Formula & Method & Remark & Hole barrier [eV] \\
\hline
W$_3$Rh electrode on amorphous HfO$_2$ & r2SCAN with HSE06 band edges & a learned potential made the glass; doubtful & 3.941 \\
CrNi electrode on amorphous HfO$_2$ & r2SCAN with HSE06 band edges & a learned potential made the glass; doubtful & 3.666 \\
LuRu electrode on amorphous ZrO$_2$ & r2SCAN with HSE06 band edges & a learned potential made the glass; doubtful & 4.28 \\
HfY electrode on amorphous Al$_2$O$_3$ & r2SCAN with HSE06 band edges & a learned potential made the glass; doubtful & 4.949 \\